## Hf5NbZn4 in P4/mmm
DFT (r2SCAN) results
Hf 5d electron count per atom (filled states): 3.4
centre of gravity of the occupied Hf 5d states with respect to the Fermi energy: -1.79 eV
Nb 4d electron count per atom (filled states): 4.4
centre of gravity of the occupied Nb 4d states with respect to the Fermi energy: -1.46 eV
Zn 3d electron count per atom (filled states): 9.9
centre of gravity of the occupied Zn 3d states with respect to the Fermi energy: -7.29 eV